Calculations on monoclinic As$_{2}$Cl$_{2}$F$_{6}$ (P2$_{1}$/m, no. 11) with r2SCAN+D4 yield a magnetic moment of 0.00 μB/formula unit.
Calculations on tetragonal AuBr$_{4}$Cu (P4$_{2}$/m, no. 84) with r2SCAN+rVV10 yield a total spin moment of 0.00 μB/formula unit.